Task: estimate the DFT-PBEsol result for orthorhombic Ba1 Pb3 Se4 (Cmmm).
Answer: lowest zone-centre optic mode frequency (negative when imaginary) 17.72 cm^-1

Q: What does r²SCAN+rVV10 with HSE06 band edges give for tin monosulfide (100) deposited on Ga2AsP(100) [zincblende (110)]?
A: The ΔE_c (SnS relative to Ga2AsP) is -0.63 eV.

Task: estimate the DFT (r2SCAN) result for tetragonal lithium calcium silicate (I-42m).
Answer: highest longitudinal piezoelectric constant e 0.89 C m⁻², maximum d_33 over all directions 7.2 pC/N, highest piezoelectric d constant for shear deformation 25.2 pC/N, unsigned hydrostatic piezo coefficient d_h 0.0 pC/N, highest longitudinal piezoelectric coefficient g 79.4 mV m/N and maximum k_t² 4.9 %

Q: What does DFT-PBEsol give for trigonal As2 Ba1 Pd2 Sr1 (P-3m1) (remark: doubtful)?
A: The e-ph resistivity at 300 K (I ∥ c) is 535.3 μΩ cm and the average distance an electron travels between collisions at 300 K is 4.038 nm.

Task: estimate the DFT (r2SCAN) result for PuFe2 (Fd-3m).
Answer: atomic volume 16.1 Å³/atom

Task: estimate the HSE06 with spin–orbit coupling result for the junction between gallium nitride and aluminum nitride, strained to Al0.5Ga0.5N (10−10) (remark: this method failed a lab check: barrier for holes).
Answer: ΔE_v (GaN relative to AlN) 0.911 eV
When the interface of GaN with AlN is measured, the valence band offset is 0.8 eV (GaN's edge is the higher, film, AlN/GaN growth order, on SiC or Al2O3, in situ XPS).

Task: estimate the r²SCAN+rVV10 result for monoclinic Bi1 Sb2 Se1 Y4 (P2/m).
Answer: free-carrier plasma energy without interband screening 3.54 eV, first (lowest) plasmon energy 0.93 eV, width of the transparency window above the plasmon 0.00 eV, solar absorptance α_s (opaque) 63 %, T_lum (film thickness 10 nm) 39 % and spectral width of the indefinite-permittivity range 0.00 eV

Task: estimate the RPA@r²SCAN result for monoclinic magnesium orthosilicate (C2/m).
Answer: E_form -2.88 eV/atom
Experimentally, Mg2SiO4 (forsterite, Pnma) has a formation enthalpy of -2173 kJ/mol (298.15 K).

Task: estimate the DFT (r2SCAN) result for Pd3CrS4 (P-43m).
Answer: interband part of Im ε(ω) at a photon energy of 0.5 eV 9.3, interband part of Im ε(ω) at a photon energy of 0.75 eV 1.1, interband part of Im ε(ω) at a photon energy of 1 eV 9.0, interband part of Im ε(ω) at a photon energy of 1.25 eV 11, interband part of Im ε(ω) at a photon energy of 1.5 eV 6.3 and interband part of Im ε(ω) at a photon energy of 2 eV 9.2

Task: estimate the r²SCAN and HSE06 result for M-ytterbium tantalate.
Answer: wavenumber of the highest-lying longitudinal polar phonon 836 cm^-1

Task: estimate the HSE06 with spin–orbit coupling result for holes in Nb2Rh2GaSb (I-42d).
Answer: maximum power factor divided by relaxation time at 300 K 7.2 ×10¹⁰ W/(m K² s), maximum power factor divided by relaxation time at 600 K 22 ×10¹⁰ W/(m K² s) and maximum power factor divided by relaxation time at 900 K 37 ×10¹⁰ W/(m K² s)

Task: estimate the DFT (r2SCAN) result for Ag5Zn4Sn (P4/mmm).
Answer: atomic volume 16.9 Å³/atom

Task: estimate the DFT (r2SCAN) result for orthorhombic Cr3 Mn5 (Cmmm).
Answer: wavelength of the dip in reflectivity 600 nm and reflectance at the dip minimum 29 %

Task: estimate the hybrid DFT (HSE06) result for δ-tungsten mononitride (P-6m2) (+2.25% shear strain between [0001] and [1-100]).
Answer: lowest zone-centre optic mode frequency (negative when imaginary) 459.2 cm^-1

Task: estimate the r²SCAN+rVV10 result for glassy zirconium aluminum hafnium silicon oxide (Al/(Zr+Al+Hf+Si) = 0.23, Hf/(Zr+Al+Hf+Si) = 0.18, Si/(Zr+Al+Hf+Si) = 0.17) (remark: a learned potential made the glass).
Answer: harmonic heat capacity at 500 K 0.557 kJ/(kg K) and harmonic heat capacity at 600 K 0.581 kJ/(kg K)

Q: What does HSE06+BSE give for K2CaBr4 (I4/mmm)?
A: The exciton binding energy (lowest direct state) is 0.875 eV, the excitation energy of the lowest-lying bright excitonic state is 4.387 eV and the refractive index n at 589 nm with electron-hole interaction is 1.845.

Task: estimate the LAK result for the (11-20) surface of Pb2SnS2Te (P-3m1) (4.3 Å film).
Answer: surface ionization potential 4.86 eV

Q: What does r²SCAN+U+rVV10 give for Cs2HgFeBr6 (I4/mmm)?
A: The hole effective density of states (Nv) at 300 K is 6.1e+19 per cm³, the spacing between the uppermost valence band and the next one of like spin is 0.47 eV and the splitting between the highest spin-up and highest spin-down valence states is 0.03 eV.

Task: estimate the optPBE-vdW result for NiAlSb (F-43m).
Answer: lowest zone-centre optic mode frequency (negative when imaginary) 187.9 cm^-1

Task: estimate the DFT (r2SCAN) result for Rh3Sb2Te2 (P21/c).
Answer: EFG tensor eigenvalue V_zz for Sb 26.8 ×10²¹ V/m², asymmetry parameter of the electric field gradient at Sb 0.22, magnitude of the Sb quadrupole coupling constant 351 MHz, highest NQR transition frequency for Sb 104 MHz, EFG tensor eigenvalue V_zz for Te -14.1 ×10²¹ V/m² and asymmetry parameter of the electric field gradient at Te 0.09

Task: estimate the DFT (r2SCAN) result for hexagonal N2 S1 Ti3 (P63/mmc).
Answer: atomic volume 11.1 Å³/atom

Q: What does r²SCAN+U give for a columbite nickel niobate(100) slab (outermost layer O, subsurface Nb)?
A: The local moment on the nickel atoms nearest the surface is 1.69 Bohr magnetons.

Q: What does DFT (r2SCAN) give for Ti4Mo3Cu (Pmmm)?
A: The ⟨q_Bader⟩(Ti) is 1.12 e, the ⟨q_Bader⟩(Mo) is -1.12 e and the ⟨q_Bader⟩(Cu) is -1.13 e.

Q: What does HSE03 give for tetragonal Co2 Mn1 Pd9 (P4/mmm) (on the lattice of MnCo2Ni9)?
A: The theoretical electronic band gap is 0.00 eV.